Computed values

BaW$_{2}$O$_{6}$ (space group #51); hybrid DFT (HSE06); volume of the unit cell 247.0 Å³; number of formula units Z 2; volume per atom 13.72 Å³
SbSeBr (space group #156); HSE06+D3; cell volume V 90.77 Å³; number of atoms in the cell 3
CuAlTe$_{2}$ (space group #156); PET-MAD-S 1.6+D3(BJ) (machine-learned potential); volume of the conventional unit cell 108.3 Å³; number of atoms in the cell 4
LiNiSb (space group #216); DFT (r2SCAN); unit cell volume 201.8 Å³; number of atoms in the cell 12; volume per atom 16.82 Å³
BaCO3 (space group R-3c); r2SCAN+rVV10; cell volume (hexagonal axes, 30 atoms) 504.0 Å³
TiNbRu$_{2}$ (space group #123); revTPSS; unit cell volume (4 atoms) 59.90 Å³
Hf$_{5}$Se$_{7}$Te$_{3}$ (space group #156); PBE+D3(BJ); unit cell volume 382.4 Å³; number of formula units Z 1
CuAlNBr (space group I212121); DFT-PBEsol; cell volume 259.4 Å³; number of formula units Z 4; volume per atom 16.21 Å³
K$_{2}$BiSbO$_{6}$ (space group #146); DFT-PBEsol; volume of the conventional unit cell (hexagonal axes, Z = 3) 496.1 Å³; volume per atom 16.54 Å³
PbF4 (space group I4/mmm); r2SCAN+D3(BJ); unit cell volume (Z = 2) 143.9 Å³
NbCuZn (space group #107); DFT (r2SCAN); cell volume 86.16 Å³; number of atoms in the cell 6; volume per atom 14.36 Å³
TiNi$_{5}$ (space group #65); hybrid DFT (HSE06); unit cell volume (12 atoms) 132.7 Å³; volume per atom 11.06 Å³
CaMgLa4Se3S3 (space group P2/m); PET-OMat-S (machine-learned potential); unit cell volume 306.7 Å³; number of atoms in the cell 12
Li$_{3}$VTe$_{4}$ (space group #215); DFT (LDA); unit cell volume (Z = 1) 249.1 Å³; volume per atom 31.14 Å³
Sc$_{3}$NiCu$_{2}$Al$_{3}$ (space group #189); MS-B86bl; volume of the conventional unit cell 148.6 Å³; number of atoms in the cell 9
KCaMn$_{2}$O$_{5}$ (space group #123); DFT (r2SCAN); cell volume (9 atoms) 106.3 Å³; volume per atom 11.81 Å³
CoZn (space group Pm-3m); DFT-PBEsol; cell volume (2 atoms) 22.61 Å³
ZnSe (space group Fm-3m); DFT-PBEsol; unit cell volume (Z = 4) 146.4 Å³
NbRh (space group #123); DFT-PBEsol; unit cell volume 30.64 Å³; number of atoms in the cell 2
pyrite-type FeTe$_{2}$; DFT-PBEsol; volume of the conventional unit cell 235.8 Å³; number of formula units Z 4
Cd4SSeTe2 (space group Cm); r2SCAN+D3(BJ)-ATM; cell volume V 489.4 Å³; number of formula units Z 2; volume per atom 30.59 Å³
Ti$_{3}$PdNi$_{2}$ (space group #123); r2SCAN+rVV10; volume of the conventional unit cell 83.30 Å³; number of atoms in the cell 6
SrLiBiTe$_{3}$ (space group #11); DFT (r2SCAN); conventional cell volume (12 atoms) 399.3 Å³; volume per atom 33.28 Å³
CsNaCdO$_{2}$ (space group #15); DFT-PBEsol; conventional cell volume 376.2 Å³; number of formula units Z 4